First-principles data

WNbSiGe (space group Pmm2) | PET-OMAD-S (machine-learned potential) | cell volume (Z = 2): 126.1 Å³
CsNa2P (space group Fm-3m) | r²SCAN+rVV10 | cell volume V (Z = 4): 424.3 Å³ | volume per atom: 26.52 Å³